titanium niobium carbide (Ti5NbC5) (C2/m) was studied in isotropic Eliashberg theory in r²SCAN, where its Tc from the isotropic Eliashberg equations using r2SCAN with any SOC correction applied equals 0.0 K.